DFT results

formula & functional & DOS near EF (about ±0.4 eV) [states/eV per atom] \\
\hline
cubic TaC & TM & 0.309 \\